When Cu2B2Se3S (space group C2) is calculated with r2SCAN + spin-orbit coupling, the spin-splitting energy ΔE (VB) is 20 meV, the valence-band spin-splitting coefficient α is 0.32 eV Å and the magnitude of the conduction-band spin splitting is 0.00 meV.